First-principles data

According to r2SCAN with HSE06 band edges, Mg on In's site in InVO4 (Cmcm) (in the growth that favours it most) has an E_f(q = +1, E_F = E_VBM) of 1.87 eV, an E_f(q = 0, E_F = E_VBM) of 2.09 eV and an E_f(q = -1, E_F = E_VBM) of 3.00 eV.